First-principles data

[r²SCAN+U+rVV10] YCrF₆ (C2/m) (remark: elastically unstable): elastic modulus c46 = 16.4 GPa